{"formula": "Br3ClLi4", "sg": "Pm-3m", "xc": "PBEsol", "unit cell volume [Å³]": 151.7, "number of formula units Z": 1}
{"formula": "alpha-CTa2", "sg": "P-3m1", "xc": "PBE", "unit cell volume [Å³]": 41.62, "number of atoms in the cell": 3, "volume per atom [Å³]": 13.87}
{"formula": "orthorhombic PdSi", "xc": "PBE", "unit cell volume [Å³]": 120.4, "number of formula units Z": 4, "volume per atom [Å³]": 15.05}
{"formula": "MgPb3SeTe3", "sg": "P1", "xc": "PBEsol", "unit cell volume [Å³]": 241.3, "number of formula units Z": 1}
{"formula": "magnesium manganese sulfide Mg3MnS4", "sg": "P-43m", "xc": "HSE06", "unit cell volume [Å³]": 180.9, "number of atoms in the cell": 8}
{"formula": "calcium magnesium germanide CaMg4Ge3", "sg": "P4/mmm", "xc": "PBEsol", "unit cell volume [Å³]": 173.9, "number of formula units Z": 1}
{"formula": "cubic SrF2", "sg": "Fm-3m", "xc": "PET-OMat-S (machine-learned potential)", "unit cell volume [Å³]": 201.8, "number of atoms in the cell": 12}
{"formula": "cesium actinium niobium oxide CsAcNb2O7", "sg": "P4/mmm", "xc": "r²SCAN", "unit cell volume [Å³]": 176.2, "number of atoms in the cell": 11}
{"formula": "titanium tantalum sulfide TiTa2S9", "sg": "P21/m", "xc": "r2SCAN+rVV10", "unit cell volume (24 atoms) [Å³]": 437.3}
{"formula": "tantalum arsenide Ta2As", "sg": "P-62m", "xc": "PBEsol", "unit cell volume [Å³]": 147.8, "number of atoms in the cell": 9}
{"formula": "Co5Al6", "sg": "Immm", "xc": "r²SCAN", "unit cell volume (22 atoms) [Å³]": 268.2}
{"formula": "BaO12Sb4Sr", "sg": "P2/m", "xc": "MACE-MPA-0 (machine-learned potential)", "unit cell volume [Å³]": 283.2, "number of formula units Z": 1, "volume per atom [Å³]": 15.73}
{"formula": "Mg2GeSiAs4", "sg": "I-4", "xc": "PET-OMat-S (machine-learned potential)", "unit cell volume [Å³]": 397.6, "number of formula units Z": 2}
{"formula": "tin cadmium sulfide SnCdS2", "sg": "R-3m", "xc": "PBEsol", "unit cell volume (hexagonal axes) [Å³]": 261.5, "number of formula units Z": 3, "volume per atom [Å³]": 21.79}
{"formula": "FNaSe2V2", "sg": "I4mm", "xc": "r²SCAN", "unit cell volume [Å³]": 253.9, "number of atoms in the cell": 12}
{"formula": "Sc4Ru2Sn5 intermetallic", "sg": "P2/m", "xc": "r²SCAN", "unit cell volume (Z = 1) [Å³]": 234.6}
{"formula": "Sc4Pd2Cu intermetallic", "sg": "R-3m", "xc": "r²SCAN", "unit cell volume (hexagonal axes) [Å³]": 409.7, "number of formula units Z": 3}
{"formula": "Ta4Nb3 intermetallic", "sg": "P6/mmm", "xc": "PET-MAD-S 1.6 (machine-learned potential)", "unit cell volume [Å³]": 128.8, "number of atoms in the cell": 7}
{"formula": "C12H44Cl2MnN8O10", "sg": "P-1", "xc": "r2SCAN+U+rVV10", "unit cell volume (Z = 1) [Å³]": 663.7}
{"formula": "diamond cubic Si", "sg": "Fd-3m", "xc": "Tersoff (force field)", "unit cell volume [Å³]": 160.3, "number of atoms in the cell": 8}
{"formula": "MnI2", "sg": "P-3m1", "xc": "r2SCAN+U+rVV10", "unit cell volume (3 atoms) [Å³]": 101.7}
{"formula": "silver bismuth sulfide AgBi3S6", "sg": "P-1", "xc": "PBEsol", "unit cell volume (10 atoms) [Å³]": 239.2}
{"formula": "Hg2CuTi-type CoGeMn2", "xc": "PBEsol", "remark": "doubtful", "unit cell volume (16 atoms) [Å³]": 180.1}
{"formula": "B4BiO12Sc2Y", "sg": "P-1", "xc": "r²SCAN", "unit cell volume [Å³]": 223.2, "number of atoms in the cell": 20}